Within r2SCAN, Ru<sub>2</sub>As<sub>3</sub>P (space group Pm) is found to have a dE_g/dP of -1.7 meV/GPa, a calculated change in band gap per unit volumetric strain of 0.28 eV, a calculated volume deformation potential of the minimum direct band gap of -1.30 eV and a bulk modulus under hydrostatic loading of 168 GPa. Within r2SCAN, Cu6CdFe2Sn3S12 (space group I-4) is found to have a calculated E<sub>g</sub> of 0.21 eV. Zn<sub>3</sub>AuNi<sub>2</sub> (space group P4/mmm) was studied in r2SCAN, where its real permittivity ε′ at 633 nm equals -8.6 and its imaginary dielectric function ε<sub>2</sub>(633 nm) equals 11. Within r2SCAN, BeZn<sub>2</sub>O<sub>3</sub> (space group Imm2) (at T = 600 K) is found to have a lattice thermal conductivity along the a axis within a single 100 nm grain of 9.0 W m-1 K-1, an intragrain lattice thermal conductivity along b for a grain size of 100 nm of 6.2 W m-1 K-1 and an intragrain lattice thermal conductivity along c for a grain size of 100 nm of 5.8 W m-1 K-1. Sr6Y2Al4O15 (space group P2/c) was studied in G0W0 from r2SCAN (with r2SCAN's spin-orbit coupling added), where its calculated G0W0+SOC direct band gap equals 6.77 eV and its calculated difference between the direct and fundamental band gaps (G0W0+SOC) equals 0.00 eV. SnBe<sub>2</sub>GeP<sub>4</sub> (space group I-4) was studied in r2SCAN, where its powder d<sub>eff</sub> equals 26.9 pm/V, its maximum second-order NLO coefficient d for co-polarized fundamental and SH waves equals 36.8 pm/V and its Miller's delta equals 0.040 pm/V. Within r2SCAN+rVV10, Ir(001) on HfGeO4(112) (scheelite structure) is found to have an equilibrium interfacial distance d<sub>0</sub> of 1.38 Å. CaLa2Te4 (space group I-42d) was studied in r2SCAN+rVV10, where its V/N equals 32.0 Å³/atom. Re<sub>3</sub>As<sub>7</sub> (space group Im-3m) was studied in r2SCAN, where its calculated E<sub>g</sub> equals 0.00 eV. Within r2SCAN, GaPtNiHf (space group F-43m) is found to have a formation energy from the elements of -0.73 eV/atom. Within r2SCAN, silicon(IV) oxide (SiO<sub>2</sub>) (space group C2/m) is found to have a formation energy from the elements of -2.83 eV/atom. Measurements on SiO2 (alpha, P3121) find a formation enthalpy of -910.94 kJ/mol (298 K). Within a dielectric-dependent hybrid + spin-orbit coupling, the K<sub>0.5</sub>Ag<sub>0.5</sub>Nb<sub>0.75</sub>Sb<sub>0.25</sub>O<sub>3</sub>/KSb<sub>0.75</sub>Nb<sub>0.25</sub>O<sub>3</sub> heterojunction, (001) orientation, at the in-plane lattice constant of KTaO<sub>3</sub> (remark: this method failed a lab check: barrier for electrons) is found to have a conduction band offset E<sub>c</sub>(KSb0.75Nb0.25O3) − E<sub>c</sub>(K0.5Ag0.5Nb0.75Sb0.25O3) of -0.331 eV.